DFT results

Formula & Symmetry & Functional & Calculated blueshift of the absorption onset from the bandgap [eV] & Photon energy at which the direct absorption coefficient reaches 10 μm⁻¹ [eV] & Direct contribution to the absorption coefficient at 589 nm [per μm] & Ideal solar conversion efficiency of a 0.5 micron thick PV cell without phonon-assisted absorption [%] \\
\hline
Os$_{2}$La$_{5}$O$_{12}$ & C2/m, monoclinic & r2SCAN shifted to the HSE06 gap & 0.43 & 1.73 & 0.62 & 18.0 \\
VTiS$_{3}$ & R$\bar{3}$, rhombohedral & r2SCAN shifted to the HSE06 gap & 0.13 & 1.26 & 48 & 28.4 \\